Calculated properties

We ran r2SCAN on V4GaC3 [P63/mmc] and found that its plasma energy is 2.6 eV, its root mean square Fermi speed is 0.27 ×10⁶ m/s, its coupling weighted logarithmic mean phonon energy is 35 meV, its coupling weighted root mean square phonon energy is 46 meV, its lambda times mean square phonon energy is 470 meV² and its phonon energy below which half of lambda lies is 33 meV. When yttrium platinum boride (YPt2B) [#180] is calculated with r2SCAN, the plasma energy (a) is 1.3 eV and the plasma energy (c) is 2.2 eV.